LuMo₂O₆ [Pna2₁] by r2SCAN+U → total spin moment per formula unit 3.00 μB
BaZn4O5 [Cmc21] by DFT (r2SCAN) → total spin moment per formula unit 0.00 μB